DFT results

Formula; Symmetry; System; Theory; Energy distance from the anion vacancy's deepest charge transition level to the closer band edge with the DD-RSH-CAM hybrid functional [eV]
ZnGa2SnN4; Pc; N vacancy; the study of a defect in DD-RSH-CAM (with r2SCAN+rVV10's lattice and size correction); 0.53